compound	symmetry	system	functional	result
MnYCsTe3	Cmcm	-	r²SCAN+rVV10	largest spin moment within a sphere 4.26 μB
OsGe2	C2/m	-	MACE-MPA-0 (a learned potential that was trained on PBE), at its own relaxed structure and not DFT's	formation energy -0.09 eV per atom
Pt5PdY4	C2/m	-	r2SCAN	interband ε2 (3 eV) 15; interband ε2 (5 eV) 6.9
FeTaTi3	C2/m	-	r2SCAN	sizes of spin moments (with spin-orbit coupling, Fe) 1.23 μB
CuLuSi (11-20) surface	P63/mmc	4.1 Å thick film	r2SCAN	surface electron affinity 3.77 eV
Al8YCa3	R3m	-	r2SCAN	bulk modulus 67 GPa
Ba2PaS5H	Cmc21	-	r²SCAN+rVV10	formation energy -1.87 eV per atom
Mg3CaCs4F12	R-3m	for T = 300 K	r2SCAN	cubic forces at classical thermal displacements percent of harmonic 21; four phonon percent of heat carrying phonons scattering 11; tunnelling percent of conductivity 18